Calculated properties

Formula	Symmetry	Theory	Remark	Calculated band gap [eV]
K2CuHgSiAs3	#6	DFT-HSE06	-	0.73
C8H18I4Si2	#2	DFT-HSE06	-	3.86
Sn2CAs4	Aea2	DFT-HSE06	doubtful	0.35
ZrCoNiSi2	#119	LAK	-	0.00